Calculations on Ba$_2$BiPdO$_6$ (C2/m, no. 12) with HSE yield a sizes of the largest moments within atomic spheres (Pd) of 0.50 μB.